DFT results

Q: What does MACE-MPA-0 (machine-learned potential) give for HgTiPt2 (Fm-3m)?
A: The energy of formation is -0.4 eV/atom.